Calculated properties

* L21 ScCo2Sn: vdW-DF-C09 (remark: other calculations of this phase find no net moment) net magnetic moment 0.96 μB/formula unit
* HfWO4 (space group P21/c): r2SCAN meta-GGA net magnetic moment 0.00 μB/formula unit
* BaAl4 (space group I4/mmm): r2SCAN meta-GGA net magnetic moment 0.00 μB/formula unit
* Cs2KMoF6 (space group Fm-3m): DFT-LDA net magnetic moment 3.0 μB/formula unit
* Ra2LaNbO6 (space group C2/m): r2SCAN meta-GGA net magnetic moment 0.00 μB/formula unit
* Sn3SbO8 (space group Immm): r2SCAN meta-GGA net magnetic moment 0.00 μB/formula unit
* NbNi3 (space group Pm-3m): r²SCAN+SOC (remark: another spin order may be lower) net magnetic moment 0.83 μB/formula unit
* B2 RhFe: rSCAN net magnetic moment 4.38 μB/formula unit